Calculated properties

PBEsol run on rhombohedral CsHo2Te3 in R3m finished: conventional cell volume (hexagonal axes) = 605.9 Å³, number of atoms in the cell = 18
BEEF-vdW run on Ti3Si4C7 in R3m finished: unit cell volume (hexagonal axes) = 488.5 Å³, number of atoms in the cell = 42, volume per atom = 11.63 Å³
r2SCAN+rVV10 run on hexagonal NiMn2Se3 in P6_3/mcm finished: cell volume V = 222.0 Å³, number of atoms in the cell = 12
r2SCAN run on tetragonal Pb2MgSeTe2 in I4/mmm finished: volume of the conventional unit cell (12 atoms) = 374.9 Å³
r2SCAN-L run on YB12 in Fm-3m finished: volume of the unit cell (52 atoms) = 419.2 Å³, volume per atom = 8.062 Å³
r2SCAN run on triclinic Hf2SnV5S12 in P-1 finished: cell volume (Z = 1) = 408.0 Å³
LDA run on Hf2CuGe4 in Cmcm finished: unit-cell volume (Z = 4) = 448.6 Å³, volume per atom = 16.02 Å³
PET-OMAD-S (machine-learned potential) run on rhombohedral Ti2SiN in R-3m finished: volume of the conventional unit cell (hexagonal axes, Z = 3) = 145.8 Å³, volume per atom = 12.15 Å³
PBE+rVV10L run on ilmenite ZnSnO3 finished: volume of the unit cell (hexagonal axes, 30 atoms) = 353.1 Å³, volume per atom = 11.77 Å³
MACE-MPA-0 (machine-learned potential) run on monoclinic K12C2TeSe in P2/m finished: conventional cell volume = 775.3 Å³, number of formula units Z = 1, volume per atom = 48.46 Å³
r2SCAN+rVV10 run on rhombohedral ZnSi(OH)6 in R3 finished: volume of the unit cell (hexagonal axes) = 291.5 Å³, number of atoms in the cell = 42
GAM run on AlIn3NPAs2 in Pmm2 finished: unit cell volume = 192.0 Å³, number of formula units Z = 1
rigid-ion Morse (force field) run on orthorhombic Mg2GeO4 in Cmc2_1 finished: volume of the conventional unit cell = 269.6 Å³, number of atoms in the cell = 28, volume per atom = 9.628 Å³
PET-OMat-S (machine-learned potential) run on orthorhombic GaB3N2As2 in Amm2 finished: unit-cell volume (Z = 2) = 188.9 Å³
rMS-RPBEl run on trirutile MgTa2O6 finished: unit cell volume = 210.7 Å³, number of atoms in the cell = 18, volume per atom = 11.70 Å³
PET-OMat-S (machine-learned potential) run on tetragonal Zr2Ta3NbN2 in P4mm finished: cell volume = 124.1 Å³, number of formula units Z = 1, volume per atom = 15.51 Å³
r2SCAN run on tetragonal Cs3Au2Cl2Br3 in I4/mmm finished: unit cell volume (20 atoms) = 745.3 Å³
PBEsol run on rhombohedral PbCdSe2 in R-3m finished: unit cell volume (hexagonal axes, Z = 3) = 303.0 Å³
PBE run on trigonal GaAlP2 in P3m1 finished: volume of the conventional unit cell = 83.46 Å³, number of formula units Z = 1, volume per atom = 20.86 Å³
PBE run on Fe3Co2Ni in P-3m1 finished: volume of the unit cell = 69.04 Å³, number of atoms in the cell = 6
PBEsol run on FrKBr2 in R-3m finished: volume of the conventional unit cell (hexagonal axes, Z = 3) = 501.0 Å³
rMS-RPBEl run on GaAl3P3As in Pm finished: conventional cell volume = 172.1 Å³, number of atoms in the cell = 8
r2SCAN run on DyCo2Ge2 in I4/mmm finished: unit cell volume = 156.9 Å³, number of atoms in the cell = 10, volume per atom = 15.69 Å³
PET-OMat-S (machine-learned potential) run on orthorhombic Co5RuGe2Si in Amm2 finished: cell volume V = 216.8 Å³, number of atoms in the cell = 18, volume per atom = 12.04 Å³